Ti3TaC4 [Pm-3m] was studied in r2SCAN, where its unit cell volume equals 83.20 Å³ and its number of formula units Z equals 1.

Within r2SCAN, scandium dioxide (ScO2) [C2/m] is found to have a unit cell volume of 126.5 Å³, a number of atoms in the cell of 12 and a volume per atom of 10.54 Å³.